Simulation summary

HSE06 predicts that ordered BaTe0.5Se0.5(10-14) (R-3m) (outermost layer Ba2TeSe, subsurface Ba2TeSe, from the bulk band edges) has a valence band maximum below the vacuum level of 4.7 eV.
r²SCAN predicts that V4NiGa (Cmmm) has a volume of 13 Å^3/atom.
HSE06 predicts that cesium arsenide (P6_3cm) has a formation enthalpy of -0.3 eV per atom.
r²SCAN gives BaGeSc (P4/nmm) a volume of 30 Å^3/atom.
r2SCAN+rVV10 gives Hf2N2S(0001) with a TaRu(101) overlayer a shortest interfacial contact distance of 2.04 Å and a potential step due to the interface dipole of 0.309 eV.
HSE06 gives Al6Nb2Rh3W (Cmmm) a speed of sound (longitudinal, polycrystalline) of 6.309 km s⁻¹, a polycrystalline transverse sound velocity of 3.464 km s⁻¹ and a Debye temperature from elastic constants of 471.0 K.
r2SCAN+rVV10 with HSE06 band edges predicts that the rhodium(111)/β-YF3-type yttrium fluoride (010) interface has an n-type Schottky barrier height of 3.93 eV.
r²SCAN gives Al5Y2Zn12 (R-3m) a hyperbolic bandwidth of 0.00 eV and an average interband contribution to Im(ε) in the 800–2500 nm range of 61.
r²SCAN predicts that AuBiPd6 (P4/mmm) has a Bader partial charge averaged over Pd sites of -0.09 e, a Bader partial charge averaged over Au sites of -0.18 e and a Bader partial charge averaged over Bi sites of 0.75 e.
r²SCAN predicts that ordered Zn0.5Cd0.5O (P4/mmm) (+3.6% uniaxial strain along [001], other dimensions held) has a D(E) averaged from about 0.2 eV below to about 0.2 eV above EF of 0.050 states/eV per atom, a ΔE vs. the undeformed cell of 9.652 meV atom⁻¹ and an axial stress under uniaxial loading (tensile positive) of 6.928 GPa.
PBEsol gives LaTe2S (Cmcm) a G-modulus of 25 GPa and an elastic modulus (E) of 62 GPa.
r2SCAN+rVV10 gives AuPd2Te6 (P-31m) a G-modulus of 27 GPa and an elastic modulus (E) of 71 GPa.
r2SCAN shifted to the HSE06 gap gives O6PaPu (I4/m) a calculated onset energy in excess of the band gap Eg of 0.55 eV, a direct absorption edge (α = 10 μm⁻¹) of 3.46 eV, a coefficient of direct absorption for 589 nm light of 0.00 per μm and a photovoltaic efficiency limit of a 0.5 μm film from direct optical transitions of 3.2 %.
rev-vdW-DF2 gives H2ZnF4 (C2/m) (remark: doubtful) a directionally averaged hole effective mass (harmonic mean) of 2.675 m0.
HSE06 predicts that Cl6Cs2Hg2U (C2/m) has a calculated minimum direct band gap of 3.01 eV.
r2SCAN+rVV10 with HSE06 band edges gives the Cu_i defect in t-selenium an E(1+/0) - E_VBM of 0.81 eV, an E_CBM - E(1+/0) of 0.76 eV, an E(0/1−) - E_VBM of 1.05 eV, an E_CBM - E(0/1−) of 0.52 eV, an E(1−/3−) - E_VBM of 1.50 eV and an E_CBM - E(1−/3−) of 0.07 eV.
phonons alone in PBEsol, with the spins held in order, at 300 K predicts that Fe5Co3 (Im-3m) has an electron-phonon resistivity ρe-ph at T = 300 K of 2.77 uOhm cm and an electron MFP for e-ph scattering ℓe-ph(300 K) of 54.2 nm.
r²SCAN predicts that AgGa4PdSc2 (Amm2) has a Sc 3d PDOS per atom integrated over occupied states of 1.8, a Sc 3d-band center vs. EF (occupied states) of -1.94 eV, a Pd 4d PDOS per atom integrated over occupied states of 9.2, a Pd 4d-band center vs. EF (occupied states) of -3.79 eV, an Ag 4d PDOS per atom integrated over occupied states of 9.6 and an Ag 4d-band center vs. EF (occupied states) of -5.97 eV.
r²SCAN gives KBe2B3O7 (C2/c) an isochoric specific heat capacity (298 K) of 0.883 J g⁻¹ K⁻¹.
HSE06 predicts that Nb on Si's site in amorphous Si2N2O (remark: this method failed its lab check in oxides; a learned potential made the glass) has a standard deviation of the (+1/0) charge transition level above the VBM across sites of 0.39 eV and a standard deviation of the (0/-1) charge transition level above the VBM across sites of 0.99 eV.
r2SCAN+rVV10 with HSE06 band edges predicts that the PtGeSe(010)/ruthenium diselenide (100) heterointerface has a valence band discontinuity ΔEv (positive if higher in the film) of 0.83 eV and a conduction band discontinuity ΔEc (positive if higher in the film) of 0.50 eV.
r2SCAN+U gives CaMo2O2(PO4)2 (C2/c) a G-modulus of 71.6 GPa, an elastic modulus (E) of 180 GPa, a transverse contraction ratio of 0.26, a D_calc of 4.19 g/cm3, a bulk modulus under hydrostatic loading of 123 GPa and a universal anisotropy factor AU of 0.33.
r²SCAN predicts that potassium metavanadate (Pbcm) has an elastic stiffness constant C44 of 20.8 GPa, an elastic stiffness constant C55 of 1.4 GPa and an elastic stiffness constant C66 of 31.2 GPa.
r²SCAN gives the C 1s core level of orthorhombic dimolybdenum carbide (reference: graphite, in space group 194) a binding energy relative to the Fermi level of 283.26 eV, a binding energy shift ΔEB of -1.14 eV, an initial-state CLS of 0.02 eV and a final-state screening contribution to the chemical shift of -1.16 eV.